| formula | space group | system | functional | result |
|---|---|---|---|---|
| In2(C2O4)(SeO3)2·4H2O | P-1 | p-type transport | r2SCAN + spin-orbit coupling | peak τ-scaled power factor σS²/τ at 300 K 9.2 ×10¹⁰ W/(m K² s); peak τ-scaled power factor σS²/τ at 600 K 14 ×10¹⁰ W/(m K² s); peak τ-scaled power factor σS²/τ at 900 K 15 ×10¹⁰ W/(m K² s) |
| NaPbYCl6 | P-31c | - | r2SCAN+rVV10 | valence-band separation Ev1 − Ev2 0.42 eV |
| LiPuCl5 | C2/c | - | r2SCAN+rVV10 | first-neighbor distance r(Li–Cl) 2.36 Å; first-neighbor distance r(Pu–Cl) 2.56 Å |
| Mg3Se2Te | I-4m2 | - | PET-OMat-S+D3(BJ) (machine-learned potential) | lowest q = 0 optical phonon frequency ν_opt (minus sign if imaginary) 49.35 cm-1; Tr(κL)/3 at 300 K 6.972 W/m·K; lattice thermal conductivity perpendicular to the c axis at 300 K 8.132 W/m·K; direction-averaged lattice contribution to the thermal conductivity at 300 K with every element isotopically pure 7.242 W/m·K |